DFT results

We ran r²SCAN on a self-trapped electron in orthorhombic NaW2O5(AsO4) [#19] and found that its self-trapping energy is 0.31 eV, its level depth from the CBM (E_CBM − E) is 1.12 eV and its strain energy of the distorted lattice is 0.81 eV. We ran r²SCAN on a self-trapped hole in hexagonal-diamond Ge (remark: no self-trapped carrier was found) and found that its self-trapping energy is 0.00 eV. When a self-trapped hole in LaGaTe2 [P21/m] is calculated with r2SCAN+rVV10 (remark: no self-trapped carrier was found), the self-trapping energy is 0.00 eV. We ran r²SCAN on a self-trapped hole in orthorhombic YMgInS4 [#74] and found that its self-trapping energy is 0.08 eV, its E_t − E_v is 0.85 eV and its strain energy of the distorted lattice is 0.77 eV. We ran r²SCAN on a self-trapped electron in orthorhombic La3CuO2S3 [#62] (remark: no self-trapped carrier was found) and found that its self-trapping energy is 0.00 eV. When a self-trapped electron in Ca2MgWO6 [P21/c] is calculated with r²SCAN, the self-trapping energy is 0.54 eV, the level depth from the CBM (E_CBM − E) is 1.53 eV, the strain energy of the distorted lattice is 0.99 eV and the hopping activation energy E_a is 0.23 eV. We ran r2SCAN+rVV10 on a self-trapped hole in stibnite Sb2S3 [#62] (remark: no self-trapped carrier was found) and found that its self-trapping energy is 0.00 eV. When a self-trapped electron in triclinic SbOF3 [#2] is calculated with r2SCAN+rVV10, the self-trapping energy is 0.56 eV, the level depth from the CBM (E_CBM − E) is 2.45 eV, the strain energy of the distorted lattice is 1.89 eV and the hopping activation energy E_a is 0.55 eV.